Simulation summary

Within r2SCAN+rVV10 and r2SCAN, strontium yttrium selenide (SrY2Se4) (Pnma, no. 62) is found to have a strongest infrared line of 152 cm-1, a strongest infrared line's intensity of 605 km/mol, a total infrared intensity of 2202 km/mol and a highest polar longitudinal frequency of 258 cm-1.

MgNa4Si2Se6 (C2, no. 5) was studied in r²SCAN, where its strongest infrared line equals 405 cm-1, its strongest infrared line's intensity equals 484 km/mol, its total infrared intensity equals 2964 km/mol and its highest polar longitudinal frequency equals 532 cm-1.

Within r²SCAN, MgZnSi2As4 (I-4) is found to have a strongest infrared line of 392 cm-1, a strongest infrared line's intensity of 802 km/mol, a total infrared intensity of 2050 km/mol and a highest polar longitudinal frequency of 408 cm-1.

Within r2SCAN+U and HSE06, TiV3O8 (P1) is found to have a strongest infrared line of 514 cm-1, a strongest infrared line's intensity of 2079 km/mol, a total infrared intensity of 19218 km/mol and a highest polar longitudinal frequency of 983 cm-1.

Within r²SCAN, strontium tin nitride (SrSnN2) (I-42d, no. 122) is found to have a strongest infrared line of 479 cm-1, a strongest infrared line's intensity of 1858 km/mol, a total infrared intensity of 3936 km/mol and a highest polar longitudinal frequency of 698 cm-1.

silver copper fluoride (Ag5CuF8) (I-4, no. 82) was studied in r2SCAN and HSE06, where its strongest infrared line equals 431 cm-1, its strongest infrared line's intensity equals 564 km/mol, its total infrared intensity equals 2525 km/mol and its highest polar longitudinal frequency equals 460 cm-1.

Within r²SCAN, BaAsO3 (P1, no. 1) is found to have a strongest infrared line of 690 cm-1, a strongest infrared line's intensity of 441 km/mol, a total infrared intensity of 2593 km/mol and a highest polar longitudinal frequency of 894 cm-1.

Within r²SCAN, Ga2Si2O7 (C2/m) is found to have a strongest infrared line of 887 cm-1, a strongest infrared line's intensity of 1902 km/mol, a total infrared intensity of 8879 km/mol and a highest polar longitudinal frequency of 1302 cm-1.

Within r2SCAN+rVV10 and HSE06, MnK2P2S6 (P2_1/c, no. 14) is found to have a strongest infrared line of 596 cm-1, a strongest infrared line's intensity of 798 km/mol, a total infrared intensity of 2933 km/mol and a highest polar longitudinal frequency of 643 cm-1.

Within r2SCAN+U and HSE06, barium strontium chromium fluoride (BaSr2CrF8) (P-1, no. 2) is found to have a strongest infrared line of 252 cm-1, a strongest infrared line's intensity of 386 km/mol, a total infrared intensity of 2628 km/mol and a highest polar longitudinal frequency of 522 cm-1.

ZrSe2O6 (P2_1/c, no. 14) was studied in r²SCAN, where its strongest infrared line equals 680 cm-1, its strongest infrared line's intensity equals 2469 km/mol, its total infrared intensity equals 10020 km/mol and its highest polar longitudinal frequency equals 914 cm-1.

Within r2SCAN+U and HSE06, FeP3O9 (Cc, no. 9) is found to have a strongest infrared line of 1053 cm-1, a strongest infrared line's intensity of 1364 km/mol, a total infrared intensity of 13007 km/mol and a highest polar longitudinal frequency of 1329 cm-1.

silver iron sulfide (AgFeS2) (I-42d, no. 122) was studied in r2SCAN and HSE06, where its strongest infrared line equals 359 cm-1, its strongest infrared line's intensity equals 528 km/mol, its total infrared intensity equals 1421 km/mol and its highest polar longitudinal frequency equals 412 cm-1.

Within r2SCAN and HSE06, Sr2CoN2 (I4/mmm) is found to have a strongest infrared line of 707 cm-1, a strongest infrared line's intensity of 1940 km/mol, a total infrared intensity of 3930 km/mol and a highest polar longitudinal frequency of 820 cm-1.

La3FeAlS7 (P63) was studied in r2SCAN and HSE06, where its strongest infrared line equals 258 cm-1, its strongest infrared line's intensity equals 998 km/mol, its total infrared intensity equals 6216 km/mol and its highest polar longitudinal frequency equals 495 cm-1.

cesium lithium chromium oxide (CsLiCrO4) (P2_1/c, no. 14) was studied in r²SCAN, where its strongest infrared line equals 907 cm-1, its strongest infrared line's intensity equals 708 km/mol, its total infrared intensity equals 3292 km/mol and its highest polar longitudinal frequency equals 1008 cm-1.

Within r²SCAN, bismuth niobium oxide (BiNbO4) (I4_1/a, no. 88) is found to have a strongest infrared line of 602 cm-1, a strongest infrared line's intensity of 4342 km/mol, a total infrared intensity of 8894 km/mol and a highest polar longitudinal frequency of 801 cm-1.

Within r2SCAN+U and HSE06, ZrFeSbO6 (P312, no. 149) is found to have a strongest infrared line of 301 cm-1, a strongest infrared line's intensity of 2322 km/mol, a total infrared intensity of 10512 km/mol and a highest polar longitudinal frequency of 754 cm-1.

Within PBEsol+U, yttrium molybdenum oxide (YMoO4) (C2/c, no. 15) is found to have a strongest infrared line of 646 cm-1, a strongest infrared line's intensity of 1501 km/mol, a total infrared intensity of 7156 km/mol and a highest polar longitudinal frequency of 819 cm-1.

Al2BaSiS6 (P1, no. 1) was studied in r²SCAN, where its strongest infrared line equals 455 cm-1, its strongest infrared line's intensity equals 631 km/mol, its total infrared intensity equals 4294 km/mol and its highest polar longitudinal frequency equals 567 cm-1.

Within r2SCAN+rVV10 and HSE06, cesium europium chloride (CsEuCl3) (Pm-3m, no. 221) is found to have a strongest infrared line of 245 cm-1, a strongest infrared line's intensity of 395 km/mol, a total infrared intensity of 630 km/mol and a highest polar longitudinal frequency of 276 cm-1.

Within r²SCAN, strontium lanthanum oxide (Sr3La4O9) (Cc, no. 9) is found to have a strongest infrared line of 198 cm-1, a strongest infrared line's intensity of 2090 km/mol, a total infrared intensity of 13528 km/mol and a highest polar longitudinal frequency of 542 cm-1.

Fe2(SeO3)3 (P63/m) was studied in r2SCAN+U and HSE06, where its strongest infrared line equals 655 cm-1, its strongest infrared line's intensity equals 2926 km/mol, its total infrared intensity equals 11609 km/mol and its highest polar longitudinal frequency equals 921 cm-1.

Within r2SCAN+rVV10 and r2SCAN, thallium terbium telluride (TlTbTe2) (R-3m, no. 166) is found to have a strongest infrared line of 106 cm-1, a strongest infrared line's intensity of 522 km/mol, a total infrared intensity of 771 km/mol and a highest polar longitudinal frequency of 161 cm-1.

Within r²SCAN, strontium platinum oxide (Sr4PtO6) (R-3c, no. 167) is found to have a strongest infrared line of 457 cm-1, a strongest infrared line's intensity of 1711 km/mol, a total infrared intensity of 6127 km/mol and a highest polar longitudinal frequency of 579 cm-1.

RbCON4H (P-1, no. 2) was studied in r²SCAN, where its strongest infrared line equals 2852 cm-1, its strongest infrared line's intensity equals 3631 km/mol, its total infrared intensity equals 5590 km/mol and its highest polar longitudinal frequency equals 2960 cm-1.

WNa2O2F4 (Pbcn, no. 60) was studied in r²SCAN, where its strongest infrared line equals 900 cm-1, its strongest infrared line's intensity equals 432 km/mol, its total infrared intensity equals 2502 km/mol and its highest polar longitudinal frequency equals 990 cm-1.

Within r²SCAN, calcium oxide (CaO3) (Aea2, no. 41) is found to have a strongest infrared line of 256 cm-1, a strongest infrared line's intensity of 228 km/mol, a total infrared intensity of 954 km/mol and a highest polar longitudinal frequency of 928 cm-1.

indium zirconium fluoride (In3ZrF7) (P1, no. 1) was studied in r2SCAN+rVV10 and r2SCAN, where its strongest infrared line equals 462 cm-1, its strongest infrared line's intensity equals 741 km/mol, its total infrared intensity equals 4834 km/mol and its highest polar longitudinal frequency equals 566 cm-1.

2H-MnBaO3 (P6_3/mmc, no. 194) was studied in r2SCAN+U and HSE06, where its strongest infrared line equals 384 cm-1, its strongest infrared line's intensity equals 2208 km/mol, its total infrared intensity equals 3746 km/mol and its highest polar longitudinal frequency equals 690 cm-1.

potassium holmium beryllium fluoride (KHoBeF6) (P2_1/m, no. 11) was studied in r²SCAN, where its strongest infrared line equals 782 cm-1, its strongest infrared line's intensity equals 588 km/mol, its total infrared intensity equals 2880 km/mol and its highest polar longitudinal frequency equals 934 cm-1.

Within r²SCAN, lanthanum copper aluminum sulfide (La2CuAlS5) (Cmc2_1, no. 36) is found to have a strongest infrared line of 273 cm-1, a strongest infrared line's intensity of 545 km/mol, a total infrared intensity of 4570 km/mol and a highest polar longitudinal frequency of 443 cm-1.